Computed values

Cr8Mo in I4/mmm, No. 139 | PBEsol | minimum optical phonon frequency ω_min at the Γ point (imaginary modes negative): 164.1 cm^-1
VMgTlO4 in F-43m, No. 216 | r²SCAN shifted to the HSE06 gap | optical absorption edge at 10 μm⁻¹ (direct transitions only): 5.02 eV | absorption coefficient at 589 nm from direct transitions: 0.00 per μm | ideal solar cell efficiency for a 0.5 μm thick absorber with direct absorption only: 0.0 %
Cd2AgZn in Pm | PET-OMAD-S (machine-learned potential) | minimum optical phonon frequency ω_min at the Γ point (imaginary modes negative): 46.97 cm^-1
amorphous SiO2/HfO2 with an oxide layer of 75% Lu and 25% Sc | r2SCAN (remark: a learned potential made the glass) | shift in threshold voltage: -0.256 V | thickness added by the inserted layer: 2.39 Å | relative energy per cation (crystalline oxide = 0): 0.218 eV
wurtzite InP in P63mc, holes | r²SCAN + spin-orbit coupling | S (300 K, doping 1e+18 cm⁻³): 488 μV K⁻¹ | S (300 K, doping 1e+19 cm⁻³): 297 μV K⁻¹ | S (300 K, doping 1e+20 cm⁻³): 134 μV K⁻¹ | S (300 K, doping 1e+21 cm⁻³): 44 μV K⁻¹
ZnSnP2(110) grown on AlInAs2(112) [zincblende (110)], fit 4 | r²SCAN+rVV10 (remark: not checked against measurements) | Ev(ZnSnP2) - Ev(AlInAs2): -0.11 eV | Ec(ZnSnP2) - Ec(AlInAs2): 0.05 eV
P-4m2 InGaAs2(001) [zincblende (100)] on F-43m InAs(100), fit 4 | r²SCAN+rVV10 with HSE06 band edges (remark: not checked against measurements) | Ev(InGaAs2) - Ev(InAs): 0.10 eV | Ec(InGaAs2) - Ec(InAs): 0.37 eV
Os2GdLaP2O2 in P4mm, No. 99 | r2SCAN | g(EF): 0.19 per eV per atom
AuIrMg2 in I4/mmm, No. 139 | r2SCAN | width of the hyperbolic frequency range: 0.00 eV | average interband ε₂ between 800 and 2500 nm: 26
KSb in P2_1/c, No. 14, interstitial hydrogen atom, in the growth regime where the defect forms most readily | r²SCAN+rVV10 with HSE06 band edges | defect formation energy ΔHD,q (q = +1, EF = EV): 0.87 eV | defect formation energy ΔHD,q (q = 0, EF = EV): 1.73 eV | defect formation energy ΔHD,q (q = -1, EF = EV): 2.31 eV
LaNiRhP2 in P4/nmm | r2SCAN | real part ε1 of the complex permittivity for 633 nm light: 8.1 | imaginary permittivity ε″ at 633 nm: 20
CrAcAsO6 in C2, No. 5 | r²SCAN+U shifted to the HSE06 gap | n(0): 2.02 | high-frequency dielectric constant: 4.06 | optical constant n at 589 nm: 2.08 | birefringence Δn at long wavelengths: 0.133 | Δn at 589 nm: 0.161 | Abbe's number: 18
VMgCsI6 in C2, No. 5 | HSE06 | maximum magnitude of the atomic-sphere moment μ(V): 1.98 μB
Al2Co2YB in P4/mmm, No. 123 | r2SCAN | shear modulus G: 95.7 GPa | Young's modulus: 233 GPa | Poisson coefficient: 0.22 | theoretical density: 5.33 g/cc | bulk modulus: 136 GPa | universal anisotropy factor AU: 0.16
MgCa2As2 in Cmc2_1, No. 36 | r²SCAN+rVV10 | maximum phonon frequency: 337 cm^-1 | highest zone-centre LO frequency: 334 cm^-1 | phonon band centre: 174 cm^-1 | Debye temperature from the first moment of the phonon density of states: 334 K | width of the widest forbidden frequency range between phonon bands: 0 cm^-1 | vibrational zero-point energy: 32.4 meV per atom
AlRuRe in P4mm, No. 99, (1 0 3) surface plane | PBEsol | surface energy σ: 2.73 J m⁻²